Calculated properties

1. MnIr₄ (space group I4/m): DFT (PBEsol) B0 324 GPa
2. Ru2Al3 (space group I4/mmm), -1% biaxial strain in the (001) plane: r2SCAN meta-GGA V/N 13.3 Å3/atom
3. Sc₂InAlC (space group P4/mmm): r2SCAN meta-GGA Al 3p PDOS per atom integrated over occupied states 1.9, C 2p PDOS per atom integrated over occupied states 3.6, occupied C 2p band centre relative to EF -3.51 eV
4. Li₇Nb₈O₂₄ (space group P1): r2SCAN meta-GGA NV (300 K) 3.4e+20 cm⁻³, VB1–VB2 splitting in the spin channel of the VBM 0.02 eV, magnitude of the VBM offset between spin channels 0.01 eV
5. C2H18MnN2O12S2 (space group P-1): HSE06 hybrid DFT largest unsigned sphere-projected magnetic moment among manganese sites 4.31 Bohr magnetons
6. V₆CoPt (space group Pm3̄): r2SCAN meta-GGA log-log slope of magnetic moment versus volume 5.06, bulk modulus of elasticity 223 GPa
7. Sr₂MgBiP (space group Cmc2₁), p-type conduction: HSE06+SOC maximum PF/τ at 300 K with a Seebeck coefficient of at least 100 μV/K in magnitude 2.2 ×10¹⁰ W/(m K² s), maximum PF/τ at 600 K with a Seebeck coefficient of at least 100 μV/K in magnitude 9.2 ×10¹⁰ W/(m K² s)
8. a-ZrO₂, point defect C_O: HSE06 hybrid DFT (remark: this method missed its lab check; a learned potential made the glass) standard deviation of the vertical +2 → +1 trap level above the valence band edge, taken over sites 0.34 eV, standard deviation of the vertical +1 → +2 trap level above the valence band edge, taken over sites 0.41 eV, standard deviation of the vertical +1 → 0 trap level above the valence band edge, taken over sites 0.40 eV, standard deviation of the vertical 0 → +1 trap level above the valence band edge, taken over sites 0.25 eV, standard deviation of the vertical -1 → 0 trap level above the valence band edge, taken over sites 0.16 eV, standard deviation of the vertical -1 → -2 trap level above the valence band edge, taken over sites 0.19 eV
9. Ca₂Cu₂Zn(211) surface (space group Immm): DFT (PBEsol) surface energy per unit area 0.86 J m⁻²
10. HfZrSn₂As₂ (space group Ima2): SevenNet-l3i5 (machine-learned potential) V/N 21.0 Å3/atom
11. Mg2ZnS2Se (space group Cmc21): r2SCAN meta-GGA static dielectric constant κ 7.2
12. BiMo₆Se₈ (space group R3̄): r2SCAN meta-GGA average Bader volume of Bi 25.0 Å³, average Bader volume of Mo 14.2 Å³, average Bader volume of Se 25.9 Å³